compound, symmetry, functional, result
MnCrTiO7, P-3, r²SCAN+U+rVV10, volume of the unit cell (Z = 2) 228.6 Å³
La2YbRu2, Cmmm, DFT (PBE), unit cell volume 262.5 Å³; number of formula units Z 2